First-principles data

When UBa6O8 (Fm-3m) is calculated with r²SCAN+U, the interband imaginary permittivity ε″ at 0.5 eV is 7.5, the interband imaginary permittivity ε″ at 0.75 eV is 7.0, the interband imaginary permittivity ε″ at 1 eV is 1.4, the interband imaginary permittivity ε″ at 1.25 eV is 0.79, the interband imaginary permittivity ε″ at 1.5 eV is 1.9 and the interband imaginary permittivity ε″ at 2 eV is 0.57.
We ran r2SCAN meta-GGA on Rh2Nb6Ti (C2/m) and found that its interband imaginary permittivity ε″ at 3 eV is 18 and its interband imaginary permittivity ε″ at 5 eV is 15.